Calculated properties

Ca2Ru2CAs2 (space group C2/m, monoclinic), Ru-99 Moessbauer spectrometry / r2SCAN / Ru isomer shift relative to Ru metal -0.22 mm/s / e²qQ for Ru 0.24 mm/s / Ru-site V_zz 3.05 ×10²¹ V/m² / asymmetry parameter of the electric field gradient at Ru 0.78